We ran PBEsol+DMFT on tetragonal Nb$_{5}$Fe [P4/mmm] and found that its electronic heat capacity coefficient γ is 20.310 mJ/(mol K²).
When trigonal CoNiW$_{2}$P$_{4}$ [P$\bar{3}$m1] (at 1.5 GPa) is calculated with PBEsol+DMFT, the electronic heat capacity coefficient γ is 7.616 mJ/(mol K²).